Calculated properties

## Cd3BeTe4 (space group P-43m), hole-type charge carriers
r2SCAN with spin–orbit coupling results
highest power factor over relaxation time (300 K): 7.1 ×10¹⁰ W/(m K² s)
highest power factor over relaxation time (600 K): 20 ×10¹⁰ W/(m K² s)
highest power factor over relaxation time (900 K): 36 ×10¹⁰ W/(m K² s)